Compound; Symmetry; Case; Functional; Remark; Result
Ni₂Cu₂Al₂In; Amm2, No. 38; -; GGA-PBEsol; -; volume 13.0 Å³/atom
film of Sb(0001) on Li-terminated LiAlO₂(101); -; -; r2SCAN+rVV10; this method failed a lab check: a work of adhesion's change between two substrates; "work of separation 0.23 J/m²; work of adhesion (at most twice the metal's surface energy) 0.23 J/m²; contact angle 103 degrees"
PbBAsO5; P31; -; r2SCAN meta-GGA; signs depend on the cell's orientation; "electrons' part of the Pockels coefficient (r33) -0.35 pm/V; electrons' part of the Pockels coefficient (r22) 0.30 pm/V; electrons' part of the Pockels coefficient (r11) -0.02 pm/V; electrons' part of the Pockels coefficient (r41) 0.00 pm/V; electrons' part of the Pockels coefficient (r51) 0.25 pm/V; electrons' part of the Pockels coefficient (r13) 0.26 pm/V"
CaGa₃(BO₃)₄; R32, No. 155; -; r2SCAN meta-GGA; -; "electrons per atom (filled shells, O 2p) 4.9; band centre from the Fermi level (filled shells, O 2p) -2.79 eV"
Cs₂HgF₄; I4/mmm, No. 139; free carriers (electrons); r2SCAN + spin-orbit coupling; -; "Seebeck coefficient at 300 K (doping 1e+18 per cm³) -435 μV/K; Seebeck coefficient at 300 K (doping 1e+19 per cm³) -242 μV/K; Seebeck coefficient at 300 K (doping 1e+20 per cm³) -86 μV/K; Seebeck coefficient at 300 K (doping 1e+21 per cm³) -23 μV/K"
SrAu₃Al₃; Pmmn, No. 59; -; r2SCAN meta-GGA; -; "elastic constant (C11) 159 GPa; elastic constant (C12) 86.2 GPa; elastic constant (C13) 71.5 GPa; elastic constant (C22) 118 GPa; elastic constant (C23) 54.9 GPa; elastic constant (C33) 161 GPa"
strontium tellurite; R-3, No. 148; -; HSE06 hybrid DFT; -; "theoretical least direct gap 5.09 eV; theoretical band gap with spin-orbit coupling 4.70 eV; theoretical least direct gap with spin-orbit coupling 5.08 eV"
In₃Al₅P₆As₂; R3m, No. 160; -; GGA-PBEsol; -; "lowest optical phonon at the zone centre (negative if imaginary) 30.42 cm⁻¹; lattice thermal conductivity across the c axis at 300 K 23.82 W/(m K)"